Computed values

With r2SCAN+U+rVV10, we obtain for TiVO4(OH) (Cc) a cell volume V (32 atoms) of 390.7 Å³ and a volume per atom of 12.21 Å³.